- Ga₂Pd₂CaSr in P-3m1, trigonal: DFT (PBEsol) lowest Γ-point phonon frequency excluding acoustic modes (imaginary reported as negative) 66.89 cm⁻¹
- Hg₂Ca₃P₄ in C2/m, monoclinic: DFT (PBEsol) lowest Γ-point phonon frequency excluding acoustic modes (imaginary reported as negative) 53.30 cm⁻¹
- Co₂Si in Fm-3m, cubic: DFT-LDA lowest Γ-point phonon frequency excluding acoustic modes (imaginary reported as negative) 249.1 cm⁻¹
- SnRh₂Y in I4/mmm, tetragonal: MACE-MPA-0 (machine-learned potential) (remark: doubtful: it relaxed to a cell whose proportions differ from the given one's by over 8%) lowest Γ-point phonon frequency excluding acoustic modes (imaginary reported as negative) 119.7 cm⁻¹
- ScAlTa2O8 in Imm2: MACE-MPA-0 (machine-learned potential) lowest Γ-point phonon frequency excluding acoustic modes (imaginary reported as negative) 91.18 cm⁻¹
- ZnRhNiTa in I-4m2, tetragonal: DFT (PBEsol) lowest Γ-point phonon frequency excluding acoustic modes (imaginary reported as negative) 136.9 cm⁻¹
- PtIrSi₂ in Pmn2₁, orthorhombic: DFT (PBEsol) lowest Γ-point phonon frequency excluding acoustic modes (imaginary reported as negative) 65.13 cm⁻¹, dimensionless electron–phonon coupling λel-ph 0.313, mean free path of electrons at 300 K 9.530 nm
- Nb₅Ta₂ in R-3m, rhombohedral: hybrid DFT (HSE06) lowest Γ-point phonon frequency excluding acoustic modes (imaginary reported as negative) 74.60 cm⁻¹
- PbSi₄C in Imm2, orthorhombic, -3.6% [010] uniaxial strain, lateral dimensions fixed: PET-OMat-S (machine-learned potential) lowest Γ-point phonon frequency excluding acoustic modes (imaginary reported as negative) 73.27 cm⁻¹
- Al₂GaAs₂Sb in Cm, monoclinic: DFT (r2SCAN) lowest Γ-point phonon frequency excluding acoustic modes (imaginary reported as negative) 75.67 cm⁻¹, mean phonon thermal conductivity κph at a temperature of 300 K 31.73 W m-1 K-1, isotropic average of the lattice thermal conductivity tensor at 300 K in the absence of isotopic disorder 32.37 W m-1 K-1
- SnGaAlI₆ in R3, rhombohedral: HSE06+D3(BJ) lowest Γ-point phonon frequency excluding acoustic modes (imaginary reported as negative) 25.08 cm⁻¹
- LuSb₂O₄Cl in P4/mmm, tetragonal, +0.8% biaxial strain parallel to (100): r2SCAN+D3(BJ) lowest Γ-point phonon frequency excluding acoustic modes (imaginary reported as negative) 71.84 cm⁻¹, average high-frequency dielectric constant 5.518, orientationally averaged refractive index in the long-wavelength limit 2.349